According to r²SCAN with hybrid band edges, amorphous Ta0.6B0.4O2.1 in contact with GaN (remark: a learned potential made the glass; this method failed a lab check: barrier for electrons) has a conduction-band offset (Ta0.6B0.4O2.1 minus GaN) of 1.669 eV. At the r2SCAN level, Nb6RuAlC4 (P-6m2) shows a ρ(300 K) of 83.3 μΩ cm. At the r2SCAN level, Ca7Ge3N2 (Cmmm) shows a magnetization M of 0.00 μ_B/atom. At the PBEsol level, Pt7Al (Fm-3m) shows a bulk elastic modulus of 271 GPa. According to r2SCAN, Li6PN (P-6m2) (1 + 1 superlattice) has an enthalpy of formation of -0.54 eV atom⁻¹. At the HSE06 + spin-orbit coupling level, mobile electrons in Li3RhH4 (Cmcm) shows a Seebeck coefficient (1e+18 cm⁻³ doping, 300 K) of -462 uV/K, a Seebeck coefficient (1e+19 cm⁻³ doping, 300 K) of -269 uV/K, a Seebeck coefficient (1e+20 cm⁻³ doping, 300 K) of -111 uV/K and a Seebeck coefficient (1e+21 cm⁻³ doping, 300 K) of -41 uV/K. According to DD-RSH-CAM, N replacing Te (N_Te) in CuZn2AlTe4 (I-42m) has an E(0/−) - E_VBM of 0.05 eV and an E_CBM - E(0/−) of 2.68 eV. According to r²SCAN+rVV10, AlSiTe3 (P-31m) has a bulk elastic modulus of 30 GPa. According to r²SCAN+rVV10, Sr4InBi8 (Pmm2) has a (ρλ)_max (worst transport axis) of 112 ×10⁻¹⁶ Ω m². According to HISS, Fr2RbLuF6 (Fm-3m) has a calculated largest energy gap near the Fermi level of 8.613 eV and a calculated occupied-unoccupied gap of 8.613 eV. At the r2SCAN level, MgScNb2N4 (P2/m) shows an occupation n_3d per Sc atom of 1.6, an EF-referenced center of mass of the occupied Sc 3d partial DOS of -4.30 eV, an occupation n_4d per Nb atom of 3.3, an EF-referenced center of mass of the occupied Nb 4d partial DOS of -4.31 eV, an occupation n_2p per N atom of 4.3 and an EF-referenced center of mass of the occupied N 2p partial DOS of -4.88 eV. According to r2SCAN, K8Pd3H8 (C2/m) has an energy above hull (E_hull) of 36 meV/atom, a cohesion energy of 2.26 eV atom⁻¹ and a ρ_calc of 2.55 g/cm^3. At the r2SCAN level, CeTh5S6 (C2/m) shows a magnetization M of 0.08 μ_B/atom. According to r2SCAN, NaCu3TiSe4 (P-43m) has a zz component of the Se electric-field-gradient tensor in its principal axis system of -10.2 ×10²¹ V/m² and an EFG asymmetry parameter η at the Se site of 0.00. According to r²SCAN, intrinsic part, bands filled at 300 K, TaNiOs (P63/mmc) has a σSH (r2SCAN, spin ∥ spin current) of 109 ħ/e S/cm and a spin Hall conductivity (r2SCAN) of 40 ħ/e S/cm. At the r2SCAN level, K3SbBr2F6 (C2/m) shows an E(VB) − E(VB−1) of 0.27 eV.